Calculated properties

At the r2SCAN meta-GGA level, MgHf2Pt2 (P4/mbm) shows a wavelength (dip in reflectance) of 420 nm and a reflectance (dip in reflectance) of 44 %.
According to r²SCAN+rVV10, SnS2 (R-3m) has a volume of 23 Å³/atom.
At the r2SCAN meta-GGA level, YSc2Al2 (P4/mbm) shows a formation energy of -0.3 eV/atom.
At the G0W0+BSE level, Ga2F3 (C2/m) shows a binding energy of the lowest direct exciton of 0.539 eV, an energy of the lowest bright exciton of 4.026 eV, a reflectance at 589 nm of 12.24 % and a refractive index at 589 nm of 2.077.
According to r²SCAN+U, NiTa2O6 (Pbcn) has a field gradient Vzz (Ni) of -1.31 ×10²¹ V/m², a field gradient's asymmetry (Ni) of 0.08, a quadrupole coupling size (Ni) of 5.12 MHz, a highest NQR line (Ni) of 2.56 MHz, a field gradient Vzz (Ta) of 16.0 ×10²¹ V/m² and a field gradient's asymmetry (Ta) of 0.50.
According to r2SCAN meta-GGA, Y4Cu2ZnGa (R-3m) has an elastic constant (C11) of 125 GPa, an elastic constant (C12) of 47.1 GPa, an elastic constant (C13) of 43.2 GPa, an elastic constant (C33) of 122 GPa, an elastic constant (C44) of 34.3 GPa and an elastic constant (C14) of -6.6 GPa.
At the r2SCAN meta-GGA level, Ho4PdGa12 (Im-3m) shows an electron phonon coupling lambda of 0.30, a three lowest branches share of lambda of 15 %, a superconducting temperature without 4f moments of 0.00 K, a superconducting temperature anisotropic without 4f moments of 0.00 K, a Sommerfeld coefficient with phonon enhancement of 11 mJ/(K² mol of formula units) and a states of both spins at Fermi level of 0.20 per eV per atom.
According to r2SCAN meta-GGA, the (109) surface of Ti2NiB3 (Pmmm) (no spin) has a surface energy of 3.0 J/m2.